Calculated properties

* NaCl-type CdSe: CHGNet 0.3.0 (machine-learned potential) energy difference ΔE with respect to the wurtzite phase 91.93 meV atom⁻¹